Computed values

Fe15Mn2Sm2 (R-3m, No. 166) by DFT (r2SCAN) (remark: 4f moments left out) -> total spin moment per formula unit 44.80 μB
CdAgLaAs2 (P3m1, No. 156) by DFT (r2SCAN) -> total spin moment per formula unit 0.00 μB